Simulation summary

With mBJ, we obtain for wurtzite-stannite Li2CdGeS4 a computed offset of the smallest direct gap above E_g from the modified Becke–Johnson (mBJ) potential of 0.00 eV.